Computed values

## Tl3Fe2Se4 (C2/m), 57Fe Mössbauer spectrum
r2SCAN+rVV10 results
iron isomer shift referenced to α-Fe foil: 0.38 mm/s
Fe Mössbauer ΔEQ: 0.89 mm/s
main component Vzz of the EFG tensor at Fe: 5.00 ×10²¹ V/m²
EFG asymmetry (Fe): 0.67
m_spin(Fe, atomic sphere): 3.29 μB